First-principles data

We ran r2SCAN+rVV10 on Cs₂Se₂ in Immm and found that its conventional cell volume (Z = 2) is 376.2 Å³.
We ran hybrid DFT (HSE06) on Y2ZrMoO8 in P4/nbm and found that its volume of the unit cell is 299.0 Å³ and its number of atoms in the cell is 24.
We ran r2SCAN+rVV10 on Sc₅GeTe₄ in I4/m and found that its volume of the conventional unit cell is 487.8 Å³ and its number of atoms in the cell is 20.
We ran DFT-PBEsol on Zn₄Cd₃Se₇ in R3m and found that its cell volume (hexagonal axes) is 1039 Å³, its number of atoms in the cell is 42 and its volume per atom is 24.73 Å³.
We ran SevenNet-l3i5 (machine-learned potential) on TaLaSbO₆ in P312 and found that its cell volume V (9 atoms) is 134.7 Å³ and its volume per atom is 14.97 Å³.
When thiospinel Rh₂NiS₄ is calculated with r2SCAN+rVV10, the conventional cell volume is 893.8 Å³ and the number of formula units Z is 8.
When Pd₆GeSb₂ in P6̄2m is calculated with DFT (r2SCAN), the unit cell volume (Z = 1) is 150.7 Å³.
We ran DFT-PBE on Pd₃Li₂SO₈ in R3̄m and found that its unit cell volume (hexagonal axes, Z = 3) is 478.2 Å³.
When NiYCaF₇ in Pnma is calculated with r2SCAN+U, the unit cell volume is 539.2 Å³ and the number of atoms in the cell is 40.
When CsGdMgSe3 in Cmcm is calculated with r2SCAN+rVV10, the unit cell volume (24 atoms) is 753.6 Å³.
We ran N12 on In₃SeS in P2/m and found that its cell volume V is 255.4 Å³ and its number of formula units Z is 2.
We ran DFT (LDA) on Al₄InBAs₆ in Cm and found that its cell volume (Z = 2) is 517.7 Å³ and its volume per atom is 21.57 Å³.
When Ga₂Ag₈Sb in C2/m is calculated with DFT (LDA), the unit cell volume is 365.2 Å³ and the number of formula units Z is 2.
We ran r2SCAN+D4 on SbNTeO₇ in C2 and found that its unit cell volume is 283.8 Å³, its number of atoms in the cell is 20 and its volume per atom is 14.19 Å³.
We ran SevenNet-0 (machine-learned potential) on Ta₂SrBaN₂O₄ in I4mm and found that its cell volume V is 280.7 Å³, its number of atoms in the cell is 20 and its volume per atom is 14.04 Å³.
When RuMg in P-6m2 is calculated with DFT (r2SCAN), the volume of the conventional unit cell (2 atoms) is 30.26 Å³.
We ran r2SCAN+SOC on Ag₂MgSrSi₂ in P3̄m1 and found that its cell volume (6 atoms) is 124.5 Å³ and its volume per atom is 20.75 Å³.
When Fe4CoPd2Ni in I4/mmm is calculated with MACE-MPA-0 (machine-learned potential), the volume of the conventional unit cell is 204.5 Å³ and the number of formula units Z is 2.
We ran PET-MAD-S 1.6 (machine-learned potential) on Cu₃ClI₂ in Imm2 and found that its volume of the conventional unit cell (Z = 2) is 292.8 Å³ and its volume per atom is 24.40 Å³.
We ran LAK on K2CuIn3Se6 in C2/c and found that its unit cell volume (96 atoms) is 2919 Å³.
When Cd3Se2Te in P3m1 is calculated with Stillinger-Weber (force field), the volume of the unit cell (Z = 1) is 178.1 Å³.
We ran HISS on Sn₂ZnMgAs₄ in I4̄ and found that its unit cell volume (16 atoms) is 417.8 Å³.
When CaRhO6I in P312 is calculated with AM05, the cell volume V is 117.0 Å³, the number of formula units Z is 1 and the volume per atom is 13.00 Å³.
We ran DFT-PBEsol on wurtzite CdS in P63mc and found that its unit cell volume is 99.30 Å³ and its number of formula units Z is 2.